DFT results

formula, symmetry, method, result
Y5AgS8, I-4, r2SCAN, m_h* (ab plane) 0.95 mₑ; c-axis hole effective mass 12 mₑ
Na₃Tl₃PbCl₈, R-3m, r2SCAN+rVV10, m_h* (ab plane) 2.8 mₑ; c-axis hole effective mass 2.6 mₑ
Cs₂Te₃, Cmc2₁, r2SCAN+rVV10, c-axis hole effective mass 0.85 mₑ; a-axis hole effective mass 1.6 mₑ; hole effective mass along the b axis 10 mₑ
MgTeO₃, Pnma, r2SCAN, a-axis hole effective mass 1.9 mₑ; c-axis hole effective mass 4.3 mₑ; hole effective mass along the b axis 8.4 mₑ
C₁₇H₁₃F₄NOS, P-1, r2SCAN+rVV10, m_h* (15° from a) 2.4 mₑ; m_h at 7° to [001] 14 mₑ
Hf₂CoIrBi₂, Pm, r2SCAN, hole effective mass along the b axis 0.39 mₑ; hole effective mass at 5° from the a* axis 0.56 mₑ; m_h at 5° to [001] 2.2 mₑ
C2H8ONI, P-1, r2SCAN+rVV10, a-axis hole effective mass 0.67 mₑ; effective mass of holes at 15° to the ac-plane normal 50 mₑ
CuZn₂InSe₄, I-42m, r2SCAN, m_h* (ab plane) 0.78 mₑ; c-axis hole effective mass 0.95 mₑ
CsCdAuSe₂, Cmme, r2SCAN+rVV10, hole effective mass along the b axis 0.57 mₑ; c-axis hole effective mass 0.84 mₑ; a-axis hole effective mass 1.1 mₑ
Sr₆FeN₅, P6₃/mcm, r2SCAN, m_h* (ab plane) 3.9 mₑ
CsCuAlF₆, Pnma, r2SCAN, c-axis hole effective mass 6.4 mₑ; hole effective mass along the b axis 13 mₑ
RhI3, R-3, r2SCAN+rVV10, m_h* (ab plane) 1.9 mₑ; c-axis hole effective mass 3.7 mₑ
RaGeF₆, R-3, r2SCAN, m_h* (ab plane) 6.6 mₑ; c-axis hole effective mass 15 mₑ
Ca₃Y₃AgS₈, R-3m, r2SCAN, m_h* (ab plane) 0.93 mₑ; c-axis hole effective mass 1.4 mₑ
BaSr₂O₃, P-3m1, r2SCAN, m_h* (ab plane) 1.8 mₑ; c-axis hole effective mass 1.7 mₑ
SrCa₂AsCl₃, P4/mmm, r2SCAN+rVV10, m_h* (ab plane) 0.85 mₑ; c-axis hole effective mass 0.21 mₑ